{"compound": "sodium cobalt hydride (NaCoH₃)", "space_group": "Pm3̄m", "method": "PBE", "total spin moment [μB per formula unit]": 0.00}
{"compound": "barium cobalt iron oxide (Ba₃CoFeO₇)", "space_group": "Cm", "method": "r2SCAN+U", "total spin moment [μB per formula unit]": 0.00}
{"compound": "tin molybdenum oxide (SnMo₂O₈)", "space_group": "C2/m", "method": "vdW-DF3-opt2", "total spin moment [μB per formula unit]": 0.00}
{"compound": "L1₁-ordered PtCu", "method": "r2SCAN", "total spin moment [μB per formula unit]": 0.00}
{"compound": "potassium sodium iron chloride (K₃NaFeCl₆)", "space_group": "R3̄m", "method": "r2SCAN", "remark": "another spin order may be lower", "total spin moment [μB per formula unit]": 4.00}
{"compound": "MnAu5", "space_group": "Pmmn", "method": "r2SCAN", "remark": "other calculations of this phase find no net moment", "total spin moment [μB per formula unit]": 4.47}
{"compound": "Mn-Co-Ni compound MnCoNi₆", "space_group": "R3̄m", "method": "SCAN", "remark": "another spin order may be lower", "total spin moment [μB per formula unit]": 9.34}
{"compound": "Sc2FeCo3", "space_group": "R-3m", "method": "r2SCAN", "remark": "doubtful: two programs disagree under PBEsol", "total spin moment [μB per formula unit]": 5.04}
{"compound": "CdI2-type VI2", "space_group": "P-3m1", "method": "r2SCAN+D3(BJ)", "remark": "other calculations of this phase find no net moment", "total spin moment [μB per formula unit]": 3.0}
{"compound": "sodium beryllium germanide (Na₂BeGe₃)", "space_group": "Pmmn", "method": "r2SCAN+rVV10", "total spin moment [μB per formula unit]": 0.00}
{"compound": "cesium cadmium antimonide (CsCdSb)", "space_group": "P6₃/mmc", "method": "r2SCAN+rVV10", "total spin moment [μB per formula unit]": 0.00}
{"compound": "Pd₂AsSe", "space_group": "P2₁/c", "method": "r2SCAN+rVV10", "total spin moment [μB per formula unit]": 0.00}
{"compound": "ScSbSe", "space_group": "P4/nmm", "method": "r2SCAN", "total spin moment [μB per formula unit]": 0.00}
{"compound": "trirutile CoSb₂O₆", "method": "rev-vdW-DF2", "remark": "in its own antiferromagnetic order", "total spin moment [μB per formula unit]": 0.00}
{"compound": "Sc5Pt2", "space_group": "Ibam", "method": "r2SCAN", "total spin moment [μB per formula unit]": 0.00}
{"compound": "MnRhPtCu", "space_group": "F-43m", "method": "r2SCAN", "total spin moment [μB per formula unit]": 0.00}